Computed values

tetragonal MoCo2Si3 in P-4m2
functional: HSE06 hybrid DFT
E_f: -0.24 eV/atom

rhombohedral PtSi2As4 in R3
functional: r2SCAN+rVV10
E_f: -0.30 eV/atom

orthorhombic Pd3SrBaP3 in Immm
functional: r2SCAN meta-GGA
E_f: -0.98 eV/atom

monoclinic PbIn2HgCl4 in C2/m
functional: r2SCAN+SOC
remark: doubtful: it includes the strain energy of another functional's geometry
E_f: -0.94 eV/atom

orthorhombic PtPd2CuO6 in Cmmm
functional: r2SCAN meta-GGA
E_f: -0.59 eV/atom

orthorhombic Co2BiYSe5 in Cmcm
functional: r2SCAN+rVV10
E_f: -0.71 eV/atom

InGa3As4 in I-42m
functional: r2SCAN meta-GGA
E_f: -0.43 eV/atom

rhombohedral ZrAs (zirconium monoarsenide) in R3m
functional: r2SCAN meta-GGA
E_f: -1.29 eV/atom

hexagonal Au4K3Te4 in P6_3/mmc
functional: r2SCAN meta-GGA
E_f: -0.62 eV/atom

monoclinic Mo2SSe2Te in C2/m
functional: r2SCAN+D3(BJ)
E_f: -0.69 eV/atom

orthorhombic CaReO4Cl·2H2O in Cmcm
functional: r2SCAN meta-GGA
E_f: -1.75 eV/atom

rhombohedral Hg3PbTe4 in R3m
functional: GGA-PBEsol
E_f: -0.12 eV/atom

monoclinic Sn3IrLa2 in Cm
functional: r2SCAN meta-GGA
E_f: -0.75 eV/atom

monoclinic TlAgO5Se in C2/c
functional: r2SCAN meta-GGA
E_f: -0.64 eV/atom

tetragonal ZnPdPtHf in I-4m2
functional: RPA@r2SCAN
E_f: -0.85 eV/atom

monoclinic TiHf3N in C2/m
functional: r2SCAN meta-GGA
E_f: -0.78 eV/atom